Calculated properties

Calculations on Ti2MoPd (space group P4/mmm) with MACE-MPA-0 (machine-learned potential) yield a unit-cell volume (Z = 1) of 63.46 Å³ and a volume per atom of 15.86 Å³.

Calculations on Br1 Nb1 Se1 (space group R3m) with r²SCAN+rVV10 yield a unit-cell volume (hexagonal axes) of 852.5 Å³ and a number of formula units Z of 12.

With PBE, we obtain for Rb2SbF5 (space group Cmcm) a unit-cell volume (Z = 4) of 667.5 Å³.

Calculations on Hf1 O4 Zr1 (space group Pmn2_1) with MACE-MPA-0 (machine-learned potential) yield a unit-cell volume of 124.3 Å³ and a number of atoms in the cell of 12.

With r2SCAN, we obtain for Sb2 Sn1 Te1 (space group R3m) a unit-cell volume (hexagonal axes, Z = 3) of 398.3 Å³.

With r2SCAN, we obtain for MoZn3 (space group P63/mmc) a unit-cell volume (Z = 4) of 224.6 Å³.

With r²SCAN+U, we obtain for Cr1 O6 Sb3 (space group R3c) a unit-cell volume (hexagonal axes, 60 atoms) of 976.2 Å³.

Calculations on Cu2 Ga1 Se4 V1 (space group I-4) with PET-OMat-S (machine-learned potential) yield a unit-cell volume of 359.8 Å³ and a number of atoms in the cell of 16.

With PBEsol, we obtain for B3 Cr2 (space group Cmcm) a unit-cell volume of 153.0 Å³, a number of formula units Z of 4 and a volume per atom of 7.650 Å³.

With LDA, we obtain for Br2 Cd1 Cl2 Na2 (space group Cmmm) a unit-cell volume (14 atoms) of 341.0 Å³.

With MACE-MPA-0+D3(BJ) (machine-learned potential), we obtain for rhombohedral BiAlO3 a unit-cell volume (hexagonal axes) of 337.9 Å³ and a number of atoms in the cell of 30.

Calculations on Al1 In2 P3 (space group P3m1) with r2SCAN yield a unit-cell volume (6 atoms) of 143.3 Å³.